## ordered Mg₀.₅Cd₀.₅O (#122)
DFT-PBEsol results
lowest optical phonon at the zone centre (negative if imaginary): 96.31 cm⁻¹
mean linear thermal expansion coefficient at 300 K: 3.359 10⁻⁶/K
mean Grüneisen parameter at 300 K: 0.479
heat capacity at constant pressure at 300 K: 39.68 J/(mol K)
entropy at 298.15 K: 44.52 J/(mol K)

## ordered In₀.₇₅Al₀.₂₅N (#121)
r2SCAN+rVV10, quasi-harmonic to first order, at constant pressure, with the electrons' part, if any results
heat capacity at constant pressure at 300 K by r2SCAN: 36.8 J/(mol K)

## Y6CoSb2 (P-62m)
r2SCAN+rVV10 results
energy above hull: 19 meV/atom
cohesive energy: 4.75 eV/atom
states at Fermi level: 0.54 per eV per atom
unenhanced Sommerfeld coefficient: 11.52 mJ/(mol K²)
density: 5.75 g/cm³
formation energy with spin-orbit coupling: -0.684 eV/atom

## Hg₂K₂Rb₂O (#12)
DFT-r2SCAN results
energy above hull: 60 meV/atom
cohesive energy: 1.58 eV/atom
states at Fermi level: 0.28 per eV per atom
unenhanced Sommerfeld coefficient: 4.55 mJ/(mol K²)
density: 4.44 g/cm³
formation energy with spin-orbit coupling: -0.591 eV/atom

## Zr2Ni3Al5 (Cmc21)
DFT-r2SCAN results
energy above hull: 42 meV/atom
cohesive energy: 4.97 eV/atom
states at Fermi level: 0.40 per eV per atom
unenhanced Sommerfeld coefficient: 9.4 mJ/(mol K²)
density: 5.43 g/cm³

## HfTeH₂ (#160)
DFT-r2SCAN results
lowest optical phonon at the zone centre (negative if imaginary): 136.5 cm⁻¹
mean linear thermal expansion coefficient at 300 K: 9.657 10⁻⁶/K
thermal expansion coefficient across the c axis at 300 K: 11.12 10⁻⁶/K
thermal expansion coefficient along the c axis at 300 K: 6.731 10⁻⁶/K
mean Grüneisen parameter at 300 K: 1.525
heat capacity at constant pressure at 300 K: 61.72 J/(mol K)

## InOBr (#59)
r2SCAN+rVV10 results
isochoric heat capacity (50 K): 21.3 J/(mol K)
isochoric heat capacity (100 K): 39.6 J/(mol K)
isochoric heat capacity (200 K): 57.6 J/(mol K)
isochoric heat capacity (298 K): 65.4 J/(mol K)
isochoric heat capacity (600 K): 72.0 J/(mol K)
isochoric heat capacity (1000 K): 73.8 J/(mol K)

## Pd₃IrY₄ (#25)
DFT-r2SCAN results
energy above hull: 15 meV/atom
cohesive energy: 5.40 eV/atom
states at Fermi level: 0.67 per eV per atom
unenhanced Sommerfeld coefficient: 12.64 mJ/(mol K²)
density: 8.17 g/cm³
formation energy with spin-orbit coupling: -0.897 eV/atom